DFT results

1. Au1 Ni1 (space group P4/nmm): HSE06 hybrid DFT (remark: other calculations of this phase find no net moment) net magnetisation 0.76 μB per formula unit
2. C1 Cr1 N1 Zr1 (space group P3m1): PW91 (remark: another spin order may be lower) net magnetisation 1.60 μB per formula unit
3. Cl4 Cs2 I2 U1 (space group I4/mmm): r2SCAN+U net magnetisation 2.00 μB per formula unit
4. Ba2 N5 W2 (space group C2/m): HSE06 hybrid DFT net magnetisation 0.00 μB per formula unit
5. Tl2Pb2FeO6 (space group I4/mmm): PBE+rVV10L+U (remark: another spin order may be lower) net magnetisation 3.83 μB per formula unit
6. ordered inverse spinel MgGa2O4 (space group P4122): r2SCAN meta-GGA net magnetisation 0.00 μB per formula unit
7. B1 Ir1 Zr1 (space group P-62m): r2SCAN meta-GGA net magnetisation 0.00 μB per formula unit
8. Ge2Mn2O5 (space group P-3m1): PBE+U (remark: another spin order may be lower) net magnetisation 6.35 μB per formula unit
9. Ga16 La8 O35 Se1 (space group Cm): r2SCANh net magnetisation 0.00 μB per formula unit
10. Li8 Mg1 Np2 O12 (space group P-1): r2SCAN meta-GGA net magnetisation 0.00 μB per formula unit
11. Co1 Ni2 Sr1 (space group R-3m): r2SCAN meta-GGA net magnetisation 0.00 μB per formula unit
12. Mn2 S3 Zn1 (space group Immm): DFT (PBEsol) (remark: not the ground state) net magnetisation 8.54 μB per formula unit
13. Ca1 Mn1 Sb2 (space group Pnma): r2SCAN+rVV10 net magnetisation 0.00 μB per formula unit
14. Ce1 Ge2 Sb1 Ti2 (space group P4mm): DFT (PBEsol) (remark: another spin order may be lower) net magnetisation 0.91 μB per formula unit
15. As3 Ca1 Zn3 (space group P63mc): r2SCAN meta-GGA net magnetisation 0.00 μB per formula unit
16. Co1 Cu1 Ni1 (space group Imm2): optB88-vdW (remark: another spin order may be lower) net magnetisation 2.18 μB per formula unit
17. La3 Mn4 Sn4 (space group Immm): r2SCAN meta-GGA net magnetisation 0.00 μB per formula unit
18. Ni1 O9 S3 (space group Cc): r2SCAN+U net magnetisation 0.00 μB per formula unit
19. F6 Rb2 Zr1 (space group Fm-3m): r2SCAN+U net magnetisation 0.00 μB per formula unit
20. Al2SnO5 (space group C2/c): r2SCAN+rVV10 net magnetisation 0.00 μB per formula unit
21. Ni2 Si1 Te1 (space group R3m): r2SCAN meta-GGA (remark: the magnetic order is undecided) net magnetisation 0.1 μB per formula unit
22. I4 Mg1 Sn1 (space group C2/m): r2SCAN+rVV10 net magnetisation 0.00 μB per formula unit
23. Ba2Ni2Ga3Si (space group Cm): r2SCAN meta-GGA net magnetisation 0.00 μB per formula unit
24. Fe1 Rb1 S2 (space group C2/c): DFT-LDA net magnetisation 0.00 μB per formula unit
25. Ca1 O4 Sb2 (space group C2/m): r2SCAN+rVV10 net magnetisation 0.00 μB per formula unit
26. N7 Ti8 (space group Fm-3m): r2SCAN meta-GGA net magnetisation 0.00 μB per formula unit
27. In16 Sn1 Ti47 (space group Cm): r2SCAN meta-GGA (remark: the magnetic order is undecided) net magnetisation 2.08 μB per formula unit
28. KMn2F6 (space group Imma): PBE+U (remark: another spin order may be lower) net magnetisation 9.0 μB per formula unit
29. Al1 Co7 (space group Fm-3m): revTPSS net magnetisation 10.79 μB per formula unit
30. Al1 Co1 Fe2 (space group Pmmm): r2SCAN meta-GGA net magnetisation 6.29 μB per formula unit
31. WCoNi2 (space group Pmmm): rev-vdW-DF2 (remark: not the ground state) net magnetisation 0.00 μB per formula unit
32. NbCrN2 (space group P3m1): DFT (PBEsol) (remark: another spin order may be lower) net magnetisation 1.46 μB per formula unit